With r2SCAN, we obtain for Zn13In (space group Fm-3c, no. 226) a permittivity at 633 nm (ε1) of -32 and a permittivity at 633 nm (ε2) of 46.